First-principles data

Within r2SCAN meta-GGA, SnBa2O2Se2 in I4/mmm is found to have a calculated least direct gap of 0.49 eV and a calculated band gap with spin-orbit coupling of 0.35 eV.
Rh2VTa5 in P-4m2 was studied in r2SCAN meta-GGA, where its permittivity at 633 nm (ε1) equals -2.2 and its permittivity at 633 nm (ε2) equals 41.
Within r2SCAN+rVV10 with HSE06 band edges, Fe on Mg's site in Sr2MgAs2 in Cmc21 is found to have a zero phonon line (electron capture at charge +1) of 1.25 eV, a relaxation energy (electron capture at charge +1) of 0.33 eV, a mean phonon energy (electron capture at charge +1) of 20 meV, a lower bound on the Huang Rhys factor (electron capture at charge +1) of 16.1, a classical barrier to nonradiative capture (electron capture at charge +1) of 0.65 eV and an emission peak if radiative (electron capture at charge +1) of 0.92 eV.
Al on Si's site next to interstitial O in β-Si3N4 in P63/m was studied in r2SCAN meta-GGA (remark: the host may rearrange around Al_Si–O_i(-3)), where its transition level above valence band (-1/-3) equals 2.27 eV.
Experimentally, Lu2Si2O7 (C2/m) has a refractive index of 1.74 (Ce-doped). Within r2SCAN+D3(BJ), Lu2Si2O7 in C2/m is found to have a lowest optical phonon at the zone centre (negative if imaginary) of 90.70 cm⁻¹, a mean electronic relative permittivity of 3.106 and a long-wavelength refractive index (mean over directions) of 1.762.
CaPdTeO6 in P-31c was studied in HSE06 hybrid DFT, where its calculated least direct gap equals 3.60 eV, its calculated band gap with spin-orbit coupling equals 3.59 eV and its calculated least direct gap with spin-orbit coupling equals 3.59 eV.
VTi8Ge2 in C2/m was studied in r2SCAN meta-GGA, where its states at the Fermi level equals 0.81 per eV per atom.
Within HSEsol, Bi substituting for Al (next to 10 Al and 2 Mo) in MoAl5 in R-3c (10% Bi) is found to have a density of states within about 0.4 eV of the Fermi level of 0.331 states/eV per atom.